According to r²SCAN+U+rVV10, hexagonal MnO3Sr (P6_3/mmc) has a unit cell volume of 230.6 Å³ and a number of atoms in the cell of 20. According to SCAN, Cd3ZnS4 (R-3m) has a unit cell volume (hexagonal axes) of 460.9 Å³ and a number of formula units Z of 3. At the r²SCAN level, BiO2S4Sb3 (Cm) shows a unit cell volume of 440.9 Å³, a number of atoms in the cell of 20 and a volume per atom of 22.05 Å³. At the GGA-PBEsol level, TaMoN2 (Pmma) shows a unit cell volume (8 atoms) of 81.19 Å³. According to GGA-PBEsol, N6Nb3V2 (P6_3/mcm) has a unit cell volume (22 atoms) of 220.4 Å³ and a volume per atom of 10.02 Å³. According to rigid-ion Morse (force field), GeO4Ti (Cmmm) has a unit cell volume (Z = 2) of 119.1 Å³. According to r²SCAN, NbIr3 (R-3m) has a unit cell volume (hexagonal axes) of 178.5 Å³, a number of formula units Z of 3 and a volume per atom of 14.88 Å³. According to r²SCAN+D3(BJ), Hf3S3Se2Te (R3) has a unit cell volume (hexagonal axes) of 673.5 Å³, a number of atoms in the cell of 27 and a volume per atom of 24.94 Å³. According to GGA-PBEsol, CuO6Sr2W (Fm-3m) has a unit cell volume (Z = 4) of 491.9 Å³. According to HSEsol, double perovskite AgAlBr6Cs2 has a unit cell volume (Z = 4) of 1210 Å³ and a volume per atom of 30.26 Å³. At the r²SCAN level, Hf2NiSi4Zr (Pm) shows a unit cell volume (Z = 1) of 130.1 Å³. At the LAK level, Ge7Pb (P3m1) shows a unit cell volume of 213.4 Å³ and a number of formula units Z of 1. According to GGA-PBEsol, GeNb2O8Sr (C2/m) has a unit cell volume (Z = 2) of 359.9 Å³. At the r²SCAN level, BaHgMg (P6_3/mmc) shows a unit cell volume (Z = 2) of 204.9 Å³ and a volume per atom of 34.15 Å³. According to r²SCAN, BNbOs (P-62m) has a unit cell volume (18 atoms) of 221.2 Å³ and a volume per atom of 12.29 Å³. According to LDA, Cd4Mg2SSe4Te (C2/m) has a unit cell volume of 524.2 Å³ and a number of atoms in the cell of 24. At the HSE level, Cd3HgTe4 (R3m) shows a unit cell volume (hexagonal axes) of 848.1 Å³ and a number of atoms in the cell of 24. According to PET-MAD-S 1.6+D3(BJ) (machine-learned potential), Cl6Fr2InTl (Fm-3m) has a unit cell volume (Z = 4) of 1329 Å³ and a volume per atom of 33.23 Å³. At the RPBE level, AuCdCsS2 (Cmme) shows a unit cell volume (Z = 4) of 661.4 Å³. According to r²SCAN, Sr4Pd3Hg (Pmm2) has a unit cell volume (8 atoms) of 230.4 Å³. According to r²SCAN, Pb2SeSnTe2 (Imm2) has a unit cell volume of 389.3 Å³, a number of atoms in the cell of 12 and a volume per atom of 32.45 Å³. At the r²SCAN+rVV10 level, AgRhS2 (R-3m) shows a unit cell volume (hexagonal axes) of 228.6 Å³ and a number of formula units Z of 3. According to PBE+D3, LiCl (P63mc) has a unit cell volume (4 atoms) of 80.35 Å³. According to r²SCAN, ordered Mg0.8Cd0.2Te (I-4) has a unit cell volume of 681.0 Å³, a number of atoms in the cell of 20 and a volume per atom of 34.05 Å³. According to r²SCAN+rVV10, AsCl6CuRb (C2) has a unit cell volume of 510.8 Å³, a number of formula units Z of 2 and a volume per atom of 28.38 Å³. According to GGA-PBEsol, Ti2NbCN2 (Imm2) has a unit cell volume of 119.0 Å³, a number of atoms in the cell of 12 and a volume per atom of 9.919 Å³. According to r²SCAN+rVV10, T-CuLa2O4 (I4/mmm) has a unit cell volume of 186.6 Å³ and a number of formula units Z of 2. According to rVV10, HfSe4Te (C2/m) has a unit cell volume of 328.5 Å³, a number of formula units Z of 2 and a volume per atom of 27.38 Å³. According to GGA-PBE, Al3ErO6 (C2/c) has a unit cell volume of 433.6 Å³ and a number of formula units Z of 4. At the r²SCAN+rVV10 level, InNi3Se2Sn (R-3m) shows a unit cell volume (hexagonal axes, 21 atoms) of 352.4 Å³ and a volume per atom of 16.78 Å³. According to PET-MAD-S 1.6 (machine-learned potential), B1 AsGa has a unit cell volume of 150.9 Å³ and a number of atoms in the cell of 8. According to r²SCAN, B2Ir3Zn (P4_2/mmc) has a unit cell volume (12 atoms) of 141.2 Å³.